Calculated properties

According to r²SCAN, monoclinic Au4Sn2Sb [P21/m] has a ΔE_hull of 68 meV/atom, a crystal binding energy relative to isolated atoms of 3.27 eV per atom, a N(EF) of 0.42 per eV per atom, a bare Sommerfeld coefficient of 7.00 mJ/(mol K²), a crystal density of 12.42 g cm⁻³ and a heat of formation with spin-orbit effects included of -0.020 eV per atom.